Simulation summary

compound	space group	functional	plasma frequency [eV]	rms Fermi velocity [×10⁵ m/s]	resistivity times mean free path [×10⁻¹⁶ Ω m²]	lowest plasma frequency [eV]	highest plasma frequency [eV]	resistivity times mean free path along best axis [×10⁻¹⁶ Ω m²]
Fe-Co compound FeCo₃	P4/nmm	DFT-r2SCAN	7.14	5.61	7.30	6.82	7.29	6.33
Hf-Pd-Pt compound HfPd₃Pt₄	Immm	DFT-r2SCAN	4.44	4.45	13.2	3.14	5.05	10.2